Simulation summary

crystal; space group; method; result
Hg2MgSe2Te; Imm2, #44; r²SCAN; "cell volume 366.5 Å³; number of formula units Z 2"
NiIrSi; Pnma; r²SCAN; "cell volume V (Z = 4) 146.0 Å³; volume per atom 12.17 Å³"
yttrium triamide; P2_1/c, #14; r²SCAN+D3; "cell volume 426.8 Å³; number of formula units Z 4"
KCuTe; P4/nmm; r²SCAN; unit cell volume (Z = 2) 162.9 Å³
KCu3I4; I222; r²SCAN+rVV10; "volume of the conventional unit cell (Z = 2) 505.3 Å³; volume per atom 31.58 Å³"
NbSi; Fm-3m, #225; PBEsol; "volume of the unit cell 132.5 Å³; number of formula units Z 4; volume per atom 16.56 Å³"
AlGa2SbAs2; I-4m2, #119; rSCAN; "unit cell volume 297.1 Å³; number of atoms in the cell 12"
Cu6P3As; R-3m; PET-OMAD-S (machine-learned potential); cell volume (hexagonal axes, 30 atoms) 461.5 Å³
Cd3Rb2; P-3, #147; r²SCAN+rVV10; cell volume V (Z = 2) 485.2 Å³
GaYSc6N8; C2, #5; PBEsol; "volume of the unit cell 365.7 Å³; number of atoms in the cell 32"
chalcopyrite BeSiAs2; -; r²SCAN0; "cell volume 297.8 Å³; number of formula units Z 4; volume per atom 18.61 Å³"
ordered Ga0.5Al0.5P; Cm, #8; GFN1-xTB (tight binding); "unit cell volume 701.1 Å³; number of atoms in the cell 32"
Cr2V; I4/mmm, #139; PBEsol; "conventional cell volume (Z = 2) 69.79 Å³; volume per atom 11.63 Å³"
Rb2Li2TiSe4; P42/mcm; r²SCAN+rVV10; "unit-cell volume 499.0 Å³; number of formula units Z 2; volume per atom 27.72 Å³"
Heusler InNi2Mg; Fm-3m, #225; LDA; unit cell volume (16 atoms) 218.1 Å³
Zn2Ca3Sr4; C2/m, #12; PBEsol; unit cell volume (Z = 2) 709.5 Å³
La5Sn2As; I4/mcm; r²SCAN; "cell volume V 1005 Å³; number of atoms in the cell 32"
SnPb2S3; I4/mmm, #139; PBEsol; "unit cell volume (Z = 2) 300.6 Å³; volume per atom 25.05 Å³"
SnAuAg3; Cm, #8; PBEsol; "cell volume 178.7 Å³; number of atoms in the cell 10"
Eu2PBr; R-3m, #166; MACE-MPA-0 (machine-learned potential); "cell volume V (hexagonal axes) 354.8 Å³; number of atoms in the cell 12"
AlGaZnS4; I-4, #82; r²SCAN; "unit cell volume 292.9 Å³; number of atoms in the cell 14; volume per atom 20.92 Å³"
Na3Zn; Fm-3m; r²SCAN; "unit cell volume (Z = 4) 438.2 Å³; volume per atom 27.39 Å³"
HgSc3N; Pm-3m, #221; r²SCAN; "unit cell volume 86.55 Å³; number of atoms in the cell 5"
Au4La3Ge4; Immm, #71; r²SCAN; unit-cell volume (22 atoms) 498.7 Å³